r2SCAN+rVV10 run on alpha-BiBr [C2/m, No. 12] finished: isochoric heat capacity (50 K) = 31.0 J/(mol K), isochoric heat capacity (100 K) = 43.2 J/(mol K), isochoric heat capacity (200 K) = 48.0 J/(mol K), isochoric heat capacity (298 K) = 49.0 J/(mol K), isochoric heat capacity (600 K) = 49.6 J/(mol K), isochoric heat capacity (1000 K) = 49.8 J/(mol K)
DFT (r2SCAN) run on cubic La6Sb4O12Te3 [Fd-3m, No. 227] finished: isochoric heat capacity (50 K) = 160 J/(mol K), isochoric heat capacity (100 K) = 310 J/(mol K), isochoric heat capacity (200 K) = 470 J/(mol K), isochoric heat capacity (298 K) = 538 J/(mol K), isochoric heat capacity (600 K) = 600 J/(mol K), isochoric heat capacity (1000 K) = 615 J/(mol K)